{"compound": "ζ-V₂O₅", "method": "r2SCAN+rVV10", "cell volume V (42 atoms) [Å³]": 512.0, "volume per atom [Å³]": 12.19}